Simulation summary

Formula	Space group	Case	Theory	Defect's acceptor level by HSE06, above the valence-band top [eV]
hexagonal Be4Zn3O7	P63	F-on-O substitution (F(O))	the study of a defect in HSE06 (on r2SCAN's structures)	5.01